Simulation summary

GAM run on CaY3Pt4Mg2 in #5 finished: unit cell volume (Z = 2) = 453.4 Å³, volume per atom = 22.67 Å³
HSE06 hybrid DFT run on Ga4SbPBi2 in #82 finished: unit-cell volume (16 atoms) = 445.5 Å³
r2SCAN meta-GGA run on L12 PtNi3 in #221 finished: unit cell volume (4 atoms) = 47.58 Å³
DFT (PBEsol) run on Tl2ZrCl4IBr in #8 finished: cell volume = 550.4 Å³, number of atoms in the cell = 18
HSE06 hybrid DFT run on Ti6C3O2 in #12 finished: unit cell volume (Z = 2) = 233.3 Å³, volume per atom = 10.60 Å³
GFN1-xTB (tight binding) run on Ge7Si in #156 finished: unit-cell volume (8 atoms) = 192.1 Å³
r2SCAN+U run on K3NpF8 in #139 finished: unit cell volume = 407.0 Å³, number of atoms in the cell = 24, volume per atom = 16.96 Å³
r2SCAN+rVV10 run on Li2GeN2 in I-42d finished: conventional cell volume (Z = 4) = 198.0 Å³, volume per atom = 9.900 Å³
PET-OMAD-S (machine-learned potential) run on zirconium nitride in #187 finished: unit cell volume (2 atoms) = 24.10 Å³
DFT (PBEsol) run on fcc cobalt finished: cell volume = 41.60 Å³, number of atoms in the cell = 4
SevenNet-0 (machine-learned potential) run on GeSiO4 in #65 finished: volume of the unit cell (12 atoms) = 106.4 Å³
DFT (PBEsol) run on MnPd5 in P-62m (remark: not the ground state) finished: unit cell volume = 86.84 Å³, number of atoms in the cell = 6, volume per atom = 14.47 Å³
DFT (PBEsol) run on Mg3Zr2 in #166 finished: unit cell volume (hexagonal axes, Z = 3) = 339.7 Å³, volume per atom = 22.65 Å³
r2SCAN meta-GGA run on Pd3Pb2P in #36 finished: cell volume (24 atoms) = 465.8 Å³, volume per atom = 19.41 Å³
PET-OMAD-S (machine-learned potential) run on Mg2BeP2 in #156 finished: unit cell volume = 87.21 Å³, number of atoms in the cell = 5
rVV10 run on VWS2Se2 in #8 finished: cell volume (12 atoms) = 233.4 Å³
DFT (PBE) run on Ga2PN in #160 finished: unit cell volume (hexagonal axes, Z = 3) = 194.3 Å³, volume per atom = 16.19 Å³
r2SCAN+rVV10 run on rammelsbergite (nickel diarsenide) in #58 finished: unit-cell volume (Z = 2) = 96.54 Å³, volume per atom = 16.09 Å³
r2SCAN+rVV10 run on Ba2AuP in #225 finished: unit cell volume = 478.6 Å³, number of atoms in the cell = 16, volume per atom = 29.91 Å³
WC run on BaCrF6 in #166 finished: unit-cell volume (hexagonal axes, Z = 3) = 330.6 Å³
MACE-MPA-0 (machine-learned potential) run on WC-type hafnium monosulfide in #187 finished: cell volume V = 34.32 Å³, number of formula units Z = 1
MACE-MPA-0 (machine-learned potential) run on sodium peroxide in #64 finished: unit cell volume = 222.7 Å³, number of atoms in the cell = 16
SCAN+rVV10 run on MgZn3S2Se2 in #6 finished: unit cell volume = 172.3 Å³, number of atoms in the cell = 8, volume per atom = 21.54 Å³
DFT-LDA run on YOsH6 in #166 finished: conventional cell volume (hexagonal axes) = 188.0 Å³, number of atoms in the cell = 24, volume per atom = 7.832 Å³